Computed values

Q: What does rVV10 give for Hf2TiS6 (P-3m1, trigonal)?
A: The volume of the conventional unit cell is 195.5 Å³ and the number of atoms in the cell is 9.

Task: estimate the r2SCAN+rVV10 result for TlCaF3 (Imma, orthorhombic).
Answer: volume of the conventional unit cell 341.2 Å³, number of atoms in the cell 20 and volume per atom 17.06 Å³

Task: estimate the PET-OMat-S (machine-learned potential) result for CaCu4P2 (P2/m, monoclinic).
Answer: volume of the conventional unit cell 101.7 Å³, number of formula units Z 1 and volume per atom 14.53 Å³

Task: estimate the HISS result for Ti3Sn (Pm-3m).
Answer: volume of the conventional unit cell 70.99 Å³ and number of formula units Z 1

Task: estimate the DFT-PBE result for Al7BN8 (P3m1).
Answer: volume of the conventional unit cell 160.1 Å³ and number of atoms in the cell 16

Task: estimate the DFT-r2SCAN result for La2Pt4AuSn3 (P-4m2, tetragonal).
Answer: volume of the conventional unit cell 224.1 Å³ and number of atoms in the cell 10

Q: What does SevenNet-l3i5 (machine-learned potential) give for ordered Mg0.25Zn0.75O (P-4m2, tetragonal)?
A: The volume of the conventional unit cell (8 atoms) is 98.78 Å³.

Q: What does r2SCAN+rVV10 give for TlBeBr4 (P-3, trigonal)?
A: The volume of the conventional unit cell is 333.5 Å³, the number of atoms in the cell is 12 and the volume per atom is 27.79 Å³.

Q: What does AM05 give for CrAl4 (Im-3m, cubic)?
A: The volume of the conventional unit cell is 179.3 Å³ and the number of atoms in the cell is 10.

Q: What does PET-MAD-S 1.6 (machine-learned potential) give for GaIn3As4 (P2/m)?
A: The volume of the conventional unit cell is 178.9 Å³ and the number of formula units Z is 1.

Q: What does DFT-PBE give for TiWAl2Co2 (Imm2, orthorhombic)?
A: The volume of the conventional unit cell (12 atoms) is 160.1 Å³ and the volume per atom is 13.35 Å³.

Q: What does r2SCAN+D3(BJ) give for Ba3In2WO9 (P-3m1, trigonal)?
A: The volume of the conventional unit cell (15 atoms) is 214.9 Å³.